Calculated properties

r²SCAN gives tetragonal Al₅P₂AsN₂ in I4̄m2 (at 1.5 GPa) (remark: doubtful: two programs disagree under PBEsol) a linear birefringence (e-ray index minus o-ray index) of 0.096.